| formula | symmetry | method | result |
|---|---|---|---|
| WMo3 | R-3m | r2SCAN | plasma frequency along the a axis 8.1 eV; plasma energy along the c axis 8.2 eV |
| hexagonal SmPdZn | P$\bar{6}$2m | r2SCAN | unscreened plasma frequency 3.8 eV; root mean square electron velocity on the Fermi surface 0.40 ×10⁶ m/s; N(E$_{F}$) for both spins 0.71 per eV per atom; electron–phonon coupling constant λ 0.68; transport e-ph coupling strength (λ$_{tr}$) 0.70; phonon energy at which the cumulative transport electron-phonon coupling reaches half its total 10 meV |
| tetragonal BaGa$_{4}$ | I4/mmm | r2SCAN | unscreened plasma frequency 4.8 eV; root mean square electron velocity on the Fermi surface 0.86 ×10⁶ m/s; N(E$_{F}$) for both spins 0.27 per eV per atom; electron–phonon coupling constant λ 0.42; transport e-ph coupling strength (λ$_{tr}$) 0.43; phonon energy at which the cumulative transport electron-phonon coupling reaches half its total 12 meV |
| orthorhombic LiN | Immm | r2SCAN | unscreened plasma frequency 3.8 eV; root mean square electron velocity on the Fermi surface 0.53 ×10⁶ m/s; N(E$_{F}$) for both spins 0.18 per eV per atom; electron–phonon coupling constant λ 0.28; transport e-ph coupling strength (λ$_{tr}$) 0.35; phonon energy at which the cumulative transport electron-phonon coupling reaches half its total 34 meV |
| HfZnGaAl | Pmmm | r2SCAN | unscreened plasma frequency 6.0 eV; root mean square electron velocity on the Fermi surface 1.01 ×10⁶ m/s; N(E$_{F}$) for both spins 0.22 per eV per atom; electron–phonon coupling constant λ 0.21; transport e-ph coupling strength (λ$_{tr}$) 0.23; phonon energy at which the cumulative transport electron-phonon coupling reaches half its total 17 meV |
| cubic Pt$_{7}$Cu | Fm$\bar{3}$m | r2SCAN | unscreened plasma frequency 7.3 eV; root mean square electron velocity on the Fermi surface 0.50 ×10⁶ m/s; N(E$_{F}$) for both spins 1.24 per eV per atom; electron–phonon coupling constant λ 0.46; transport e-ph coupling strength (λ$_{tr}$) 0.46; phonon energy at which the cumulative transport electron-phonon coupling reaches half its total 12 meV |
| SrPd2Si2 | I4/mmm | r2SCAN | plasma frequency along the a axis 5.3 eV; plasma energy along the c axis 5.6 eV |
| hexagonal ScTe | P6$_{3}$/mmc | PBEsol + SOC | plasma frequency along the a axis 2.5 eV; plasma energy along the c axis 1.7 eV |
| hexagonal Y$_{3}$Pd$_{2}$AgIn$_{3}$ | P$\bar{6}$2m | r2SCAN | plasma frequency along the a axis 2.8 eV; plasma energy along the c axis 4.9 eV |
| tetragonal RhPd$_{4}$Zn$_{5}$ | P4/mmm | r2SCAN | plasma frequency along the a axis 6.2 eV; plasma energy along the c axis 5.0 eV |
| hexagonal YHfPd$_{4}$Al$_{2}$ | P$\bar{6}$m2 | r2SCAN | unscreened plasma frequency 4.7 eV; root mean square electron velocity on the Fermi surface 0.52 ×10⁶ m/s; N(E$_{F}$) for both spins 0.56 per eV per atom; electron–phonon coupling constant λ 0.39; transport e-ph coupling strength (λ$_{tr}$) 0.41; phonon energy at which the cumulative transport electron-phonon coupling reaches half its total 15 meV |
| tetragonal YC$_{2}$ | I4/mmm | r2SCAN | unscreened plasma frequency 7.0 eV; root mean square electron velocity on the Fermi surface 1.02 ×10⁶ m/s; ω$_{log}$ 25 meV; root-mean-square phonon energy ħω_2 weighted by electron–phonon coupling 46 meV; λ⟨(ħω)²⟩ 1200 meV²; energy below which phonons contribute 50% of the EPC constant λ 18 meV |